Computed values

Nb1 O4 Tl1 (Pnc2) | r2SCAN+D3(BJ)-ATM | hole mass (harmonic mean over directions): 1.847 m_e
ordered HfSi₀.₅Ge₁.₅N₄ (C2/m) | r²SCAN | hole mass (harmonic mean over directions): 0.466 m_e | energy of mixing from Si3Ge3N8 and Hf3Ge3N8 in the R-3m structure: 113.4 meV/atom
Sr3WS6 (C2/m) | HSE (remark: doubtful) | hole mass (harmonic mean over directions): 0.515 m_e
Ba1 Rb2 S4 Zn2 (C2/m) | TASK (remark: doubtful) | hole mass (harmonic mean over directions): 1.282 m_e
Al2 Ca1 Se1 Te3 (P1) | HISS+SOC | hole mass (harmonic mean over directions): 0.907 m_e
Y2ScInN4 (Pmm2) | r²SCAN | hole mass (harmonic mean over directions): 0.395 m_e
Cd3 Pb1 S3 Te1 (R3m) | GGA-PBEsol | hole mass (harmonic mean over directions): 0.491 m_e
CsHTe (P21/m) | PBEsol+D4 | hole mass (harmonic mean over directions): 0.610 m_e
Ga1 Mg1 Sc1 Se2 Te2 (C2) | r2SCAN+rVV10 | hole mass (harmonic mean over directions): 0.828 m_e
F2 O2 Sb1 Y1 (P4̄m2) | GGA-PBEsol | hole mass (harmonic mean over directions): 1.138 m_e | median energy of the optical transitions: 6.358 eV
Mg1 O4 Sc2 (Cmce) | r²SCAN (remark: doubtful) | hole mass (harmonic mean over directions): 2.205 m_e
Cu1 N2 P1 (I4̄2d), +1.6% biaxial strain parallel to (100), zero out-of-plane strain | GLLB-SC (remark: doubtful) | hole mass (harmonic mean over directions): 1.824 m_e
hexagonal Al₄SiC₄, under an applied pressure of 1.5 GPa | r2SCAN-L | hole mass (harmonic mean over directions): 1.109 m_e
Cl2 H1 I1 Rb4 (Cmmm) | r²SCAN (remark: doubtful) | hole mass (harmonic mean over directions): 4.416 m_e
O3 Ti1 Zn1 (I4/mcm) | HSE (remark: doubtful) | hole mass (harmonic mean over directions): 0.648 m_e
ordered Mg₀.₆Zn₀.₄Te (Cm), same cell size and shape as Cd₃Zn₂Te₅ | GGA-PBEsol | hole mass (harmonic mean over directions): 0.304 m_e
NiAs-type MgTe (P63/mmc) | TPSS | hole mass (harmonic mean over directions): 0.330 m_e
Al2 S1 Si1 (I4̄2d) | DFT-LDA | hole mass (harmonic mean over directions): 0.580 m_e | shear modulus (Hill average): 34.73 GPa | Young's modulus (Hill average): 89.74 GPa | elastic constant C11: 100.0 GPa | elastic constant C12: 60.64 GPa
Ba1 H1 Lu1 Te2 (P4/mmm) | TASK | hole mass (harmonic mean over directions): 0.420 m_e
ordered Cs₀.₅Na₀.₅HI₂ (I422) | DFT-LDA | hole mass (harmonic mean over directions): 0.655 m_e
Cd1 Mg1 S3 Zn1 (R3m) | DFT-LDA | hole mass (harmonic mean over directions): 0.453 m_e
Al5 As4 In1 P2 (P3m1) | LAK | hole mass (harmonic mean over directions): 0.378 m_e
C₂₂H₁₂Se₄ (P1̄), same cell size and shape as C₂₂H₁₂S₄ | rVV10 | hole mass (harmonic mean over directions): 1.738 m_e
Ge1 Mg1 N2 O8 (C2/m) | r²SCAN | hole mass (harmonic mean over directions): 1.871 m_e